Simulation summary

DFT (r2SCAN) gives Cs2HfGe3O9 (P6_3/m) (absolute temperature 300 K) a lattice thermal conductivity (a) of 1.2 W/(m K), a lattice thermal conductivity (b) of 1.2 W/(m K) and a lattice thermal conductivity (c) of 1.5 W/(m K). r2SCAN+rVV10 with HSE06 band edges predicts that C2/c Cs2PaF7(001) deposited on Fm-3m NdN(100) (remark: 4f levels left out) has a valence offset (film less substrate) of -5.36 eV and a conduction offset (film less substrate) of -0.00368 eV. DFT (r2SCAN) predicts that Hf3AgN (Cmcm) has a nearest neighbours (Hf–N) of 2.23 Å and a nearest neighbours (Hf–Ag) of 2.85 Å. hybrid DFT (HSE06) gives the point defect N_Ge in MgGeN2 (Cm) (Wyckoff site 2a, x = 0.5, y = 0, z = 0.51) a transition level above valence band (+1/0) of 0.79 eV, a transition level below conduction band (+1/0) of 1.97 eV, a transition level above valence band (0/-1) of 1.61 eV and a transition level below conduction band (0/-1) of 1.15 eV. DFT (r2SCAN) gives Cs2CaF4 (I4/mmm) a hole mass (in the ab plane) of 3.3 m_e and a hole mass (along c) of 18 m_e. r2SCAN+rVV10 predicts that Ce4MnBr5 (C2/m) has an energy above hull of 66 meV/atom, a cohesive energy of 4.24 eV/atom and a density of 5.17 g/cm³. PET-MAD-S 1.6+D3(BJ) (machine-learned potential) gives HgZn3S3Te (R3m) (uniaxial [1-100] strain of -1.6%) (remark: without LO-TO splitting) a highest zone-center phonon of 328 cm-1. r2SCAN with spin–orbit coupling predicts that conduction-band electrons in Rh2UO6 (P4_2/mnm) (remark: The undoped crystal's own electrons and holes change the coefficient by 10 μV/K or more up to 10¹⁸ per cm³ at 300 K, up to 10²⁰ at 600 K and up to 10²¹ at 900 K, and the second set's often at heavier doping and lower temperature too. Those values, of which some even have their sign reversed, hang on the gap, and on giving electrons and holes the same relaxation time. r2SCAN usually makes a gap too narrow. HSE06 gives these bands a gap of 1.96 eV; The electrons are so heavy that they may hop rather than move in bands, which the calculation assumes) has a Seebeck coefficient at 600 K (doping 1e+18 per cm³) of 452 μV/K, a Seebeck coefficient at 600 K (doping 1e+19 per cm³) of 426 μV/K, a Seebeck coefficient at 600 K (doping 1e+20 per cm³) of -115 μV/K and a Seebeck coefficient at 600 K (doping 1e+21 per cm³) of -225 μV/K. hybrid DFT (HSE06) gives a cubic spinel ZnAl2S4(111) slab (terminated by half a plane of Al, with S beneath, from the bulk band edges) a surface electron affinity of 4.5 eV. evGW@r2SCAN gives spinel Zr3N4 a computed smallest direct gap of 1.385 eV. As measured, Zr3N4 (cubic (c-Zr3N4), I-43d) has a band gap of 1.6 eV. DFT (r2SCAN) gives Ca3Ni6Ge2 (Im-3m) a quadrupole coupling size (Ni) of 12.3 MHz, a highest NQR line (Ni) of 6.16 MHz, a field gradient Vzz (Ge) of 7.37 ×10²¹ V/m², a field gradient's asymmetry (Ge) of 0.00, a quadrupole coupling size (Ge) of 34.9 MHz and a highest NQR line (Ge) of 5.82 MHz. r2SCAN+rVV10 predicts that AgBiSnSe4 (Imma) has an interband onset of 0.63 eV, a sunlight absorbed by an opaque piece of 65 %, a daylight through a 10 nm film of 49 %, a width of hyperbolic range of 0.00 eV and a mean interband ε2 from 800 to 2500 nm of 3.8. DFT (r2SCAN) predicts that MnAsS (P2_1/c) has a largest spin moment within a sphere of 3.83 μB and a best other order less best altermagnet of -148 meV per magnetic atom. PET-MAD-S 1.6+D3(BJ) (machine-learned potential) gives ordered In0.5Sc0.5N (I-42d) a volume of 15 Å³/atom. DD-RSH-CAM gives the point defect O_P in BaP10 (Cmc2_1) (Wyckoff site 4a, x = 0, y = 0.19, z = 0.58) a transition level above valence band (+1/-1) of 1.19 eV and a transition level below conduction band (+1/-1) of 0.85 eV. DFT (r2SCAN) gives LaCuTe (P4/nmm) (on the lattice of LaAuTe) a lowest optical phonon at the zone centre (negative if imaginary) of -62.07 cm⁻¹. optPBE-vdW predicts that ZrAlSe (P4/nmm) has a formation energy of -0.9 eV/atom. r2SCAN+rVV10 predicts that La2GeSe (P4/mmm) has an interband ε2 (3 eV) of 8.0 and an interband ε2 (5 eV) of 7.9. r2SCAN+rVV10 predicts that Ba2UCd2As4 (C2/m) has a plasma frequency of 1.12 eV, a rms Fermi velocity of 2.58 ×10⁵ m/s, a resistivity times mean free path of 109 ×10⁻¹⁶ Ω m², a lowest plasma frequency of 0.16 eV, a highest plasma frequency of 1.90 eV and a resistivity times mean free path along best axis of 38.6 ×10⁻¹⁶ Ω m². r2SCAN+U predicts that NiGa2TeO6 (C2/c) has a computed band gap of 3.0 eV. DFT (PBEsol) predicts that Pd2Cu2Sn (C2/m) has a density of states within about 0.2 eV of the Fermi level of 0.387 states/eV per atom, a shear modulus (Hill average) of 32.37 GPa, a Young's modulus (Hill average) of 90.93 GPa, a Poisson's ratio (Hill average) of 0.404, a longitudinal speed of sound in a polycrystal of 4.377 km/s and a transverse speed of sound in a polycrystal of 1.754 km/s. N12 gives GaIn2B2As5 (Cm) (remark: doubtful: the gap is so narrow that the bands may be inverted) a hole mass (harmonic mean over directions) of 0.075 m_e. r2SCAN+rVV10 with HSE06 band edges predicts that the point defect Mg_Sb in Sb2S3 (C2/m) (4i position, fractional coordinates 0.13, 0, 0.49) has a transition level above valence band (+1/-1) of 0.11 eV and a transition level below conduction band (+1/-1) of 1.50 eV. PBEsol+DMFT predicts that YCoF6 (R-3) (on the lattice of InCoF6) has a largest lasting moment of a d shell in the paramagnet of 3.809 μB and a largest instantaneous moment of a d shell of 3.831 μB.